delta-Pd2Al3; DFT-r2SCAN; ΔHf -0.81 eV per atom
LiNbO2 in P6_3/mmc; DFT (LDA); ΔHf -2.77 eV per atom
PdPtAs in P-62m; DFT-PBE; ΔHf -0.25 eV per atom
La2Cu2Br in P-6m2; DFT-r2SCAN; ΔHf -0.79 eV per atom
wurtzite LiI; PET-OMAD-S (machine-learned potential); ΔHf -1.33 eV per atom [measured: LiI (cubic, Fm-3m): formation enthalpy -270.3 kJ/mol (298 K)]
SrAgO2 in P4/mmm; DFT-r2SCAN; ΔHf -1.66 eV per atom
ThRhH5 in P-6m2; DFT-r2SCAN; ΔHf -0.28 eV per atom
BiAlWO6 in P3; DFT-r2SCAN; ΔHf -2.33 eV per atom